First-principles data

Calculations on the F_i–C_O complex in m-HfO2 with HSE06 (remark: C_O–F_i(+3) can rearrange into a lower defect; C_O–F_i can rearrange into a lower defect; F_i can rearrange into a lower defect) yield a binding energy (positive if they attract) (Fermi level at mid-gap) of 2.20 eV.